Compound, Space group, Theory, Remark, Result
U2Cu4P5, I4/mmm, r2SCAN, doubtful, unit cell volume 348.7 Å³; number of atoms in the cell 22; volume per atom 15.85 Å³
Ti4PdPt3Sn4, P-43m, PET-MAD-S 1.6 (machine-learned potential), -, unit cell volume 236.9 Å³; number of formula units Z 1
SrPtAuSn₂, P4/nmm, r2SCAN, -, unit cell volume 240.2 Å³; number of atoms in the cell 10
Ta2PtTe7, C2/m, r2SCAN+D4, -, unit cell volume (Z = 4) 1124 Å³; volume per atom 28.10 Å³
Y3Sb2S, P-3m1, HSE06, -, unit cell volume 159.5 Å³; number of formula units Z 1; volume per atom 26.58 Å³
CrH2P3O10, P21/c, r2SCAN+U, -, unit cell volume 732.8 Å³; number of atoms in the cell 64
K₃LuBr₆, R3, PBEsol, -, unit cell volume (hexagonal axes) 1095 Å³; number of atoms in the cell 30
Cu₂TiO₅, C2/c, r2SCAN, -, unit cell volume 320.0 Å³; number of formula units Z 4; volume per atom 10.00 Å³